First-principles data

r2SCAN, of the electrons alone, at long wavelengths gives BeHfSe3 (space group Cmc21) a n of 2.827 and a birefringence Δn of 0.685.
r2SCAN, of the electrons alone, at long wavelengths predicts that scheelite-type strontium tungstate has a n of 1.828 and a birefringence Δn of 0.009. In the lab, it shows a refractive index of 1.8719 (at 589 nm, along c).
r2SCAN, of the electrons alone, at long wavelengths gives cesium hexafluorotantalate (CsTaF6) (space group Cmmm, No. 65) a n of 1.439 and a birefringence Δn of 0.009.
r2SCAN, of the electrons alone, at long wavelengths predicts that potassium borohydride (KBH4) (space group P6_3mc, No. 186) has a n of 1.443 and a birefringence Δn of 0.016. In the lab, KBH4 (Fm-3m) shows a refractive index of 1.49 (at 589 nm).